We ran HSE06 hybrid DFT on MoCl5 in P-1 and found that its largest unsigned sphere-projected magnetic moment among molybdenum sites is 0.67 μB.
We ran HSE06 hybrid DFT on the lanthanum yttrium titanium oxide LaYTi$_{2}$O$_{6}$ in Pmc2$_{1}$ and found that its largest unsigned sphere-projected magnetic moment among titanium sites is 0.67 μB.
When the zinc niobium telluride ZnNb$_{4}$Te$_{8}$ in F$\bar{4}$3m is calculated with HSE06 hybrid DFT, the largest unsigned sphere-projected magnetic moment among niobium sites is 0.91 μB.
We ran HSE06 hybrid DFT on the sodium copper nickel fluoride Na$_{2}$CuNiF$_{6}$ in P2$_{1}$/c and found that its largest unsigned sphere-projected magnetic moment among nickel sites is 1.74 μB and its largest unsigned sphere-projected magnetic moment among copper sites is 0.82 μB.